Formula	Symmetry	Case	Theory	Remark	Total magnetic moment per atom [μ_B/atom]
NpOSe	P4/nmm	-	optB88-vdW+U	doubtful: the cells may be in different spin or electronic states, so their differences needn't come from the stated change	1.0
Ag₃Ti₅	P4/mmm	-	PBEsol	-	0.1
Al₃NbO₆	P1̄	-	r²SCAN	-	0.0
CoH₂O₆Pu	P1̄	-	r2SCAN+U	-	0.5
AsCCr₂	P6₃/mmc	-	r²SCAN	-	0.0
LaGdO3	Pnma	-	r²SCAN	-	0.0
Al₂CuIr₄Mn	P4/mmm	on the lattice of MnIr4CuGa2	GAM	doubtful	0.0
FeN₂Si	Pna2₁	-	r²SCAN	-	0.0
AlCrInMnTi₄	R3m	-	r²SCAN	-	0.1
AgBaPuTe₃	Cmcm	-	r2SCAN+rVV10	-	0.8
Br₂HgV	P2/c	-	r2SCAN+U+rVV10	-	0.0
KAu8Ga14	I4mm	-	r2SCAN+rVV10	-	0.0
Br₃FeLa₃	P2₁/m	-	r2SCAN+rVV10	-	0.0
Gd3RbNa2S6	C2/m	-	PBEsol	-	1.8
Ga₃La₂O₁₀Pd₁₁Th₄	I4/mmm	-	r²SCAN	-	0.0
FeS₅Y₂	P1̄	-	HSE06+D3	-	0.0